{"formula": "LaCaN4", "sg": "C2", "xc": "PBEsol", "density of states within about 0.2 eV of the Fermi energy [states/eV per atom]": 0.474, "VRH shear modulus G [GPa]": 37.12, "polycrystalline Young's modulus (Hill) [GPa]": 97.16, "isotropically averaged Drude plasma energy [eV]": 4.886, "bulk resistivity × MFP, directional mean [10⁻¹⁶ Ω m²]": 11.40, "Poisson's ratio (Hill)": 0.309}
{"formula": "Mo3HfN4", "sg": "C2/m", "case": "-3% uniaxial strain along [001], other dimensions held", "xc": "r2SCAN", "density of states within about 0.2 eV of the Fermi energy [states/eV per atom]": 0.322, "E_strained − E_unstrained [meV per atom]": 16.36, "σ (uniaxial, tension positive) [GPa]": -16.92}
{"formula": "Pt2YGe2", "sg": "P4/nmm", "case": "at 9 GPa", "xc": "HISS+SOC", "density of states within about 0.2 eV of the Fermi energy [states/eV per atom]": 0.343}
{"formula": "Pt3Ni3Ge4", "sg": "Cm", "xc": "r2SCAN", "density of states within about 0.2 eV of the Fermi energy [states/eV per atom]": 0.421}
{"formula": "Cd2SnGeAs4", "sg": "I-42m", "case": "+1.5% shear strain between [110] and [001]", "xc": "r2SCAN", "density of states within about 0.2 eV of the Fermi energy [states/eV per atom]": 0.069, "E_strained − E_unstrained [meV per atom]": 0.664, "tangential stress [GPa]": 0.525}
{"formula": "La2Mg", "sg": "P4/mmm", "xc": "AM05", "density of states within about 0.2 eV of the Fermi energy [states/eV per atom]": 1.220}
{"formula": "Cu4SrP3", "sg": "P4/mmm", "xc": "r2SCAN", "density of states within about 0.2 eV of the Fermi energy [states/eV per atom]": 0.280}
{"formula": "FeB-type HfSi", "case": "+1% biaxial strain in the (100) plane", "xc": "TASK", "density of states within about 0.2 eV of the Fermi energy [states/eV per atom]": 0.186}
{"formula": "Y3PdAg2", "sg": "P-3m1", "case": "on the lattice of Y3PdZn2", "xc": "LDA", "density of states within about 0.2 eV of the Fermi energy [states/eV per atom]": 0.665}
{"formula": "Pb3STe2", "sg": "Imm2", "case": "on the lattice of Hg3STe2", "xc": "MS1", "density of states within about 0.2 eV of the Fermi energy [states/eV per atom]": 0.101}
{"formula": "PtIr3Ge2", "sg": "P-6m2", "xc": "PBEsol", "density of states within about 0.2 eV of the Fermi energy [states/eV per atom]": 0.398}
{"formula": "PdHfGeSi", "sg": "Pmn21", "xc": "HISS", "density of states within about 0.2 eV of the Fermi energy [states/eV per atom]": 0.277}
{"formula": "Ga6PtCa", "sg": "P4/mmm", "case": "+0.5% biaxial strain in the (001) plane", "xc": "PBEsol", "density of states within about 0.2 eV of the Fermi energy [states/eV per atom]": 0.282, "E_strained − E_unstrained [meV per atom]": 0.099, "mean biaxial stress (tension positive) [GPa]": 0.397}
{"formula": "SnAgBa", "sg": "P-6m2", "xc": "AM05", "remark": "doubtful", "density of states within about 0.2 eV of the Fermi energy [states/eV per atom]": 0.393}
{"formula": "Sr2AuSb", "sg": "P4/mmm", "xc": "AM05", "density of states within about 0.2 eV of the Fermi energy [states/eV per atom]": 0.312, "average band velocity magnitude at EF [10⁵ m/s]": 6.215}
{"formula": "Ru2LaSi2N", "sg": "I4/mmm", "xc": "vdW-DF3-opt1", "density of states within about 0.2 eV of the Fermi energy [states/eV per atom]": 0.284}
{"formula": "MoSi2-type Ti2Pd", "sg": "I4/mmm", "xc": "HSE06", "density of states within about 0.2 eV of the Fermi energy [states/eV per atom]": 0.423, "average band velocity magnitude at EF [10⁵ m/s]": 6.115}
{"formula": "Nb2S", "sg": "P4/nmm", "xc": "LDA", "density of states within about 0.2 eV of the Fermi energy [states/eV per atom]": 0.650}
{"formula": "Ru8Mo", "sg": "I4/mmm", "xc": "rev-vdW-DF2", "density of states within about 0.2 eV of the Fermi energy [states/eV per atom]": 1.099}
{"formula": "VWS3Te", "sg": "P3m1", "xc": "SCAN+rVV10", "density of states within about 0.2 eV of the Fermi energy [states/eV per atom]": 0.125, "electron spin polarization in an energy window around EF [%]": -53.19, "highest spin magnetic moment among all atomic sites [μB]": 0.904}
{"formula": "Bi4Sc5Se(110) surface", "sg": "I4/mmm", "case": "11.7 Å film", "xc": "HSE06", "density of states within about 0.2 eV of the Fermi energy [states/eV per atom]": 0.222}
{"formula": "Ni3ZnAl2", "sg": "P4/mmm", "xc": "LDA", "density of states within about 0.2 eV of the Fermi energy [states/eV per atom]": 0.448}
{"formula": "NiPt2CoFe6", "sg": "P4mm", "case": "at 5 GPa", "xc": "TM", "density of states within about 0.2 eV of the Fermi energy [states/eV per atom]": 0.703, "electron spin polarization in an energy window around EF [%]": -51.10, "highest spin magnetic moment among all atomic sites [μB]": 3.016}
{"formula": "MgGaIrCa", "sg": "R3m", "xc": "r2SCAN", "density of states within about 0.2 eV of the Fermi energy [states/eV per atom]": 0.601, "average band velocity magnitude at EF [10⁵ m/s]": 4.421, "isotropically averaged Drude plasma energy [eV]": 4.462, "free-carrier plasma energy in the ab plane [eV]": 5.178, "bare c-axis plasma frequency ωp,c [eV]": 2.468, "bulk resistivity × MFP, directional mean [10⁻¹⁶ Ω m²]": 14.44}